Calculated properties

## Al4PAsSb2 (R3m)
SevenNet-l3i5 (machine-learned potential) results
unit cell volume (hexagonal axes): 624.8 Å³
number of atoms in the cell: 24

## Zr6ON2 (Pnnm)
r2SCAN+rVV10 results
unit-cell volume: 287.8 Å³
number of atoms in the cell: 18